First-principles data

HfSSe (P3m1) was studied in rVV10, where its unit cell volume (Z = 1) equals 72.72 Å³.

Within PBEsol, CaCd2ZnO4 (Amm2) is found to have a cell volume V (16 atoms) of 244.7 Å³.

Within HSE06, Ga₂Al₂N₃As (Cm) is found to have a unit-cell volume of 215.5 Å³ and a number of atoms in the cell of 16.

CuAl₂O₄ (Cm) was studied in r2SCAN+U, where its cell volume V equals 789.6 Å³, its number of formula units Z equals 12 and its volume per atom equals 9.400 Å³.

Within r2SCAN, D022 TiAl₃ is found to have a unit-cell volume (Z = 2) of 125.0 Å³.

LiMgPtSn (F4̄3m) was studied in r2SCAN, where its unit-cell volume (Z = 4) equals 268.5 Å³ and its volume per atom equals 16.78 Å³.

Within PET-OMAD-S (machine-learned potential), TiNbGeSi3 (C2) is found to have a unit cell volume (12 atoms) of 174.0 Å³ and a volume per atom of 14.50 Å³.

Zn₅Ga₁₆Sn₃Sb₂₄ (P2) was studied in r2SCAN, where its cell volume V (Z = 1) equals 1409 Å³.

MgZnGe₂O₆ (R3) was studied in PBEsol, where its unit cell volume (hexagonal axes) equals 295.9 Å³ and its number of formula units Z equals 3.

ordered Si₀.₇₅Ge₀.₂₅ (P4̄m2) was studied in r2SCAN, where its cell volume equals 82.90 Å³ and its number of atoms in the cell equals 4.

Ta₂AsTe (P6̄m2) was studied in r2SCAN+rVV10, where its volume of the unit cell (Z = 1) equals 76.48 Å³.

Within r2SCAN, ScPtP (P6̄2m) is found to have a volume of the unit cell of 143.0 Å³ and a number of atoms in the cell of 9.

Within PBEsol, ScTaO₄ (Cmc2₁) is found to have a unit cell volume of 303.8 Å³ and a number of formula units Z of 4.

Ti₆GeSi (P6̄m2) was studied in r2SCAN, where its unit cell volume equals 125.4 Å³ and its number of formula units Z equals 1.

Within MACE-MPA-0 (machine-learned potential), alpha-B2O3 (P3121) is found to have a unit cell volume (Z = 3) of 152.7 Å³ and a volume per atom of 10.18 Å³.

Li₃Au (Fm3̄m) was studied in r2SCAN, where its volume of the conventional unit cell (Z = 4) equals 244.9 Å³ and its volume per atom equals 15.31 Å³.

Co2PtNi8 (C2/m) was studied in MACE-MPA-0 (machine-learned potential), where its volume of the conventional unit cell equals 251.4 Å³ and its number of atoms in the cell equals 22.

Sr₂NiAsO₆ (Fm3̄m) was studied in PBE+U, where its unit cell volume equals 481.2 Å³ and its number of atoms in the cell equals 40.

LuAcCl₆ (C2) was studied in r2SCAN+rVV10, where its cell volume (Z = 2) equals 512.6 Å³.

SnSe (Pm3̄m) was studied in WC, where its unit cell volume (2 atoms) equals 46.85 Å³ and its volume per atom equals 23.43 Å³.

Within r2SCAN, BaSr₂OsO₆(O₂) (P2/m) is found to have a conventional cell volume (Z = 1) of 165.7 Å³.

Within r2SCAN, VSi₁₇N₂₄ (Pm) is found to have a unit cell volume of 442.7 Å³ and a number of formula units Z of 1.

Within PET-OMat-S (machine-learned potential), V₂NbB₄ (Immm) is found to have a cell volume (14 atoms) of 129.5 Å³.

Al3InSb4 (P-43m) was studied in PBEsol, where its volume of the conventional unit cell equals 244.3 Å³ and its number of atoms in the cell equals 8.

Within rVV10, GaAlSeS (P3̄m1) is found to have a unit cell volume of 192.3 Å³ and a number of formula units Z of 2.

Within revTPSS, ThSi2-type USi₂ is found to have a conventional cell volume of 209.6 Å³ and a number of atoms in the cell of 12.

Within MS0, LiBeSb (F-43m) is found to have a unit-cell volume of 215.3 Å³ and a number of formula units Z of 4.

Y₅Pb₃ (P6₃/mcm) was studied in vdW-DF3-opt2, where its unit cell volume (16 atoms) equals 461.0 Å³ and its volume per atom equals 28.81 Å³.

Within PBEsol, InGaTe₃ (C2/m) is found to have a volume of the unit cell (Z = 4) of 611.2 Å³.

MnB₁₂C₂ (Imma) was studied in PBE, where its unit cell volume equals 436.2 Å³ and its number of atoms in the cell equals 60.

Co2AgCu (P4mm) was studied in EAM (force field), where its unit cell volume equals 52.38 Å³ and its number of atoms in the cell equals 4.

ordered InP₀.₅Sb₀.₅ (R3m) was studied in PBE+D3, where its unit cell volume (hexagonal axes) equals 371.2 Å³, its number of atoms in the cell equals 12 and its volume per atom equals 30.93 Å³.